Calculations on rhombohedral I1 Mg1 Sb1 Sr1 (R-3m) with r2SCAN+rVV10 yield a field gradient Vzz (Sr) of 0.20 ×10²¹ V/m², a field gradient's asymmetry (Sr) of 0.00, a quadrupole coupling size (Sr) of 1.48 MHz, a highest NQR line (Sr) of 0.247 MHz, a field gradient Vzz (Mg) of 0.028 ×10²¹ V/m² and a field gradient's asymmetry (Mg) of 0.00. With r2SCAN, we obtain for monoclinic C2 Fe2 La2 N1 (C2/m) a field gradient Vzz (C) of -0.93 ×10²¹ V/m², a field gradient's asymmetry (C) of 0.99, a field gradient Vzz (N) of 1.42 ×10²¹ V/m², a field gradient's asymmetry (N) of 0.60, a quadrupole coupling size (N) of 0.702 MHz and a highest NQR line (N) of 0.631 MHz. With r2SCAN, we obtain for tetragonal Bi2 F1 O4 Y1 (P4/mmm) a field gradient Vzz (Y) of -3.59 ×10²¹ V/m², a field gradient's asymmetry (Y) of 0.00, a field gradient Vzz (Bi) of -32.5 ×10²¹ V/m², a field gradient's asymmetry (Bi) of 0.00, a quadrupole coupling size (Bi) of 332 MHz and a highest NQR line (Bi) of 55.3 MHz. Calculations on hexagonal Bi4 Ca1 Rh6 (P-6m2) with r2SCAN yield a field gradient Vzz (Ca) of -0.67 ×10²¹ V/m², a field gradient's asymmetry (Ca) of 0.00, a quadrupole coupling size (Ca) of 0.656 MHz and a highest NQR line (Ca) of 0.141 MHz. Calculations on TiV5Mo6 (Immm) with r2SCAN yield a field gradient Vzz (Ti) of -0.33 ×10²¹ V/m², a field gradient's asymmetry (Ti) of 0.61, a quadrupole coupling size (Ti) of 1.96 MHz and a highest NQR line (Ti) of 0.404 MHz. With r2SCAN, we obtain for orthorhombic Cs2 O4 Pb1 Zr1 (Pmmn) a field gradient Vzz (Zr) of -6.03 ×10²¹ V/m², a field gradient's asymmetry (Zr) of 0.10, a quadrupole coupling size (Zr) of 25.7 MHz and a highest NQR line (Zr) of 7.69 MHz. Calculations on AcSnRuO6 (P-31c) with r2SCAN yield a field gradient Vzz (Ac) of -18.4 ×10²¹ V/m², a field gradient's asymmetry (Ac) of 0.01, a field gradient Vzz (Sn) of 4.05 ×10²¹ V/m², a field gradient's asymmetry (Sn) of 0.06, a field gradient Vzz (Ru) of 0.85 ×10²¹ V/m² and a field gradient's asymmetry (Ru) of 0.30. With r2SCAN+rVV10, we obtain for orthorhombic Ag2 S1 Se2 Sn1 (Cmc2_1) a field gradient Vzz (S) of -11.8 ×10²¹ V/m², a field gradient's asymmetry (S) of 0.66, a quadrupole coupling size (S) of 19.8 MHz and a highest NQR line (S) of 10.6 MHz. Calculations on orthorhombic palladium(II) fluoride (Pbca) with r2SCAN yield a field gradient Vzz (F) of 14.8 ×10²¹ V/m² and a field gradient's asymmetry (F) of 0.93. Calculations on triclinic Ca1 Ir1 La3 (P-1) with r2SCAN yield a field gradient Vzz (Ca) of -3.34 ×10²¹ V/m², a quadrupole coupling size (Ca) of 3.29 MHz and a highest NQR line (Ca) of 0.680 MHz. With r2SCAN, we obtain for tetragonal Sn2 Ti5 W1 (I4/mmm) a field gradient Vzz (W) of 24.1 ×10²¹ V/m², a field gradient's asymmetry (W) of 0.00, a field gradient Vzz (Sn) of -8.06 ×10²¹ V/m² and a field gradient's asymmetry (Sn) of 0.00. With r2SCAN+rVV10, we obtain for orthorhombic Ba2 S5 Sn1 Te1 (Cmc2_1) a field gradient Vzz (Sn) of -7.85 ×10²¹ V/m², a field gradient's asymmetry (Sn) of 0.83, a field gradient Vzz (Te) of -71.3 ×10²¹ V/m² and a field gradient's asymmetry (Te) of 0.16. With r2SCAN, we obtain for tetragonal B1 Ir1 Rh2 Sc1 (P4/mmm) a field gradient Vzz (Sc) of 0.85 ×10²¹ V/m², a field gradient's asymmetry (Sc) of 0.00, a quadrupole coupling size (Sc) of 4.51 MHz, a highest NQR line (Sc) of 0.966 MHz and a field gradient's asymmetry (Rh) of 0.13. With r2SCAN+U, we obtain for orthorhombic Fe1 In2 O7 Sb1 (Imma) a field gradient Vzz (Fe) of 6.29 ×10²¹ V/m², a field gradient's asymmetry (Fe) of 0.23, a field gradient Vzz (Sb) of 9.82 ×10²¹ V/m², a field gradient's asymmetry (Sb) of 0.34, a quadrupole coupling size (Sb) of 129 MHz and a highest NQR line (Sb) of 37.9 MHz. Calculations on orthorhombic In2 Mg2 Ni1 (Ibam) with r2SCAN yield a field gradient Vzz (Mg) of -1.52 ×10²¹ V/m², a field gradient's asymmetry (Mg) of 0.91, a quadrupole coupling size (Mg) of 7.30 MHz, a highest NQR line (Mg) of 1.96 MHz, a field gradient Vzz (Ni) of 1.78 ×10²¹ V/m² and a field gradient's asymmetry (Ni) of 0.09. Calculations on hexagonal B4 Sc1 W1 (P6/mmm) with r2SCAN yield a field gradient Vzz (Sc) of 2.20 ×10²¹ V/m², a field gradient's asymmetry (Sc) of 0.00, a quadrupole coupling size (Sc) of 11.7 MHz, a highest NQR line (Sc) of 2.51 MHz, a field gradient Vzz (W) of -5.07 ×10²¹ V/m² and a field gradient's asymmetry (W) of 0.00. With r2SCAN, we obtain for orthorhombic Al1 Ta2 Zn1 (Amm2) a field gradient Vzz (Zn) of 3.70 ×10²¹ V/m², a field gradient's asymmetry (Zn) of 0.44, a quadrupole coupling size (Zn) of 10.9 MHz, a highest NQR line (Zn) of 3.16 MHz, a field gradient Vzz (Al) of 1.78 ×10²¹ V/m² and a field gradient's asymmetry (Al) of 0.35. Calculations on trigonal As1 Mn1 O6 V1 (P-31c) with r2SCAN+U yield a field gradient Vzz (O) of 7.05 ×10²¹ V/m², a field gradient's asymmetry (O) of 0.84, a quadrupole coupling size (O) of 4.36 MHz and a highest NQR line (O) of 1.18 MHz. With r2SCAN+rVV10, we obtain for triclinic C18H26N2O14S2 (P-1) a field gradient Vzz (N) of -2.85 ×10²¹ V/m², a field gradient's asymmetry (N) of 0.70, a quadrupole coupling size (N) of 1.41 MHz, a highest NQR line (N) of 1.30 MHz, a field gradient Vzz (S) of 2.65 ×10²¹ V/m² and a field gradient's asymmetry (S) of 0.52. Calculations on rhombohedral I6 K2 Rb1 Sc1 (R3) with r2SCAN+rVV10 yield a field gradient Vzz (Rb) of 1.07 ×10²¹ V/m², a field gradient's asymmetry (Rb) of 0.00, a quadrupole coupling size (Rb) of 3.46 MHz, a highest NQR line (Rb) of 1.73 MHz, a field gradient Vzz (Sc) of -0.07 ×10²¹ V/m² and a field gradient's asymmetry (Sc) of 0.00. Calculations on BiFeO3 (Pm) with r2SCAN+U yield a field gradient Vzz (Bi) of -37.5 ×10²¹ V/m², a field gradient's asymmetry (Bi) of 0.41, a quadrupole coupling size (Bi) of 383 MHz, a highest NQR line (Bi) of 63.0 MHz, a field gradient Vzz (Fe) of -3.00 ×10²¹ V/m² and a field gradient's asymmetry (Fe) of 0.46. Calculations on monoclinic C4H9ClN2 (C2/c) with r2SCAN+rVV10 yield a field gradient Vzz (Cl) of -1.28 ×10²¹ V/m², a field gradient's asymmetry (Cl) of 0.48, a quadrupole coupling size (Cl) of 2.52 MHz and a highest NQR line (Cl) of 1.31 MHz. With r2SCAN, we obtain for hexagonal Cu1 Nb2 Ni3 (P6_3/mmc) a field gradient Vzz (Nb) of -0.58 ×10²¹ V/m², a field gradient's asymmetry (Nb) of 0.00, a quadrupole coupling size (Nb) of 4.48 MHz, a highest NQR line (Nb) of 0.746 MHz, a field gradient Vzz (Ni) of 0.91 ×10²¹ V/m² and a field gradient's asymmetry (Ni) of 0.27. With r2SCAN, we obtain for orthorhombic Ni3 Rh4 W1 (Pmma) a field gradient Vzz (W) of 3.19 ×10²¹ V/m² and a field gradient's asymmetry (W) of 0.69.